DFT results

crystal & symmetry & method & remark & magnetic moment [μB per atom] \\
\hline
rhombohedral intermetallic Mo$_2$Mn$_4$InAl & R$\bar{3}$m & r2SCAN & - & 1.4 \\
tetragonal intermetallic Ti$_2$NbRu & P4/nmm & r2SCAN & - & 0.0 \\
InAl3Se6 & Pc & r2SCAN & - & 0.0 \\
Li2(NH2)Br & Pm & HSE06+D3 & - & 0.0 \\
orthorhombic thulium ruthenium germanide TmRuGe & Pnma & r2SCAN & 4f moments left out & 0.0 \\
MgAu2I4 & I41/a & r²SCAN+rVV10 & - & 0.0 \\
tetragonal LaMnNS & P4/nmm & r²SCAN+rVV10 & - & 0.0 \\
orthorhombic CsMn$_2$PO & Cmcm & r²SCAN+rVV10 & - & 0.0 \\